Simulation summary

1. Bi1 F7 Si1 (P2₁, no. 4), electron transport: r2SCAN with spin–orbit coupling (remark: The electrons are so heavy that they may hop rather than move in bands, which the calculation assumes) S (900 K, doping 1e+18 cm⁻³) -803 μV/K, S (900 K, doping 1e+19 cm⁻³) -605 μV/K, S (900 K, doping 1e+20 cm⁻³) -406 μV/K, S (900 K, doping 1e+21 cm⁻³) -205 μV/K
2. MgRh2ZnGa2 (P-3m1): PBEsol intrinsic resistivity at 300 K 20.4 μΩ·cm
3. potassium dysprosium thulium selenide (K₂DyTmSe₄) (P2/m, no. 10): r2SCAN+rVV10 (remark: 4f levels left out) calculated bandgap energy 2.25 eV
4. amorphous Si–C (76 at.% Si and 24 at.% C, density 2.428 g/cm³): r²SCAN (remark: a learned potential made the glass) ε_s 19.740